r²SCAN+rVV10 predicts that KCuThS$_3$ [Cmcm] has an energy to release solid elemental sulfur of 1.32 eV per S atom and a mass fraction released as S in the first step of 3.7 %.
r²SCAN gives MgAl3GeS5 [P-3m1] (remark: the crystal is unstable) an energy to release solid elemental sulfur of 1.68 eV per S atom.
r²SCAN gives K$_2$CuNbS$_4$ [Fddd] an energy to release solid elemental sulfur of 1.11 eV per S atom and a mass fraction released as S in the first step of 7.1 %.